DFT results

| crystal | space group | method | remark | B/G | speed of sound (longitudinal) [km/s] | transverse sound velocity [km/s] | Debye-averaged speed of sound [km/s] | Debye temperature TD [K] | κph,min [W/m-K] |
|---|---|---|---|---|---|---|---|---|---|
| Sr2AuAs | Fm-3m | r2SCAN+rVV10 | - | 1.62 | 3.61 | 2.10 | 2.33 | 231 | 0.48 |
| rhombohedral SrPt2In | R-3m, no. 166 | DFT-r2SCAN | metallic, and in good metals electrons carry most of the heat | 2.17 | 3.21 | 1.72 | 1.92 | 198 | 0.44 |
| tetragonal ScNiPt4Ga2 | P4/mmm, no. 123 | DFT-r2SCAN | metallic, and in good metals electrons carry most of the heat | 3.15 | 4.40 | 2.08 | 2.34 | 284 | 0.79 |
| tetragonal CrGeWO6 | P42nm, no. 102 | r2SCAN+U | - | 1.91 | 7.68 | 4.26 | 4.75 | 652 | 1.9 |